Calculated properties

At the SevenNet-l3i5+D3(BJ) (machine-learned potential) level, GaS (gallium monosulfide) (R-3m) shows a conventional cell volume (hexagonal axes, 12 atoms) of 257.9 Å³.
According to HSE, Ir4CuAl2Ga (Fmm2) has a conventional cell volume (32 atoms) of 425.5 Å³ and a volume per atom of 13.30 Å³.
At the optB88-vdW level, Ca2SnGeO6 (I4/m) shows a conventional cell volume (20 atoms) of 239.8 Å³.
At the r²SCAN level, Hf2TiO6 (Cc) shows a conventional cell volume (Z = 4) of 393.1 Å³.
At the PET-OMat-S (machine-learned potential) level, BaMnSTe (Pmm2) shows a conventional cell volume (Z = 2) of 243.4 Å³.
At the HSE level, ordered TaAs0.25P1.75 (P1) shows a conventional cell volume of 191.9 Å³ and a number of atoms in the cell of 12.
According to r2SCAN+rVV10, Bi2O3 (bismuth sesquioxide) (Iba2) has a conventional cell volume of 340.8 Å³ and a number of atoms in the cell of 20.
At the r²SCAN level, CaHfN2O8 (P-3) shows a conventional cell volume of 129.6 Å³ and a number of formula units Z of 1.
According to r²SCAN, Ga2AlBSb4 (P3m1) has a conventional cell volume (8 atoms) of 210.2 Å³.
According to r²SCAN, CuMgCr4Se8 (F-43m) has a conventional cell volume (Z = 4) of 1176 Å³.
According to r2SCAN+rVV10, CsCdBr3 (cesium cadmium tribromide) (Imma) has a conventional cell volume (20 atoms) of 663.0 Å³ and a volume per atom of 33.15 Å³.
At the GGA-PBEsol level, Fe2Mn2Ni (I4mm) (remark: not the ground state) shows a conventional cell volume (10 atoms) of 109.6 Å³ and a volume per atom of 10.96 Å³.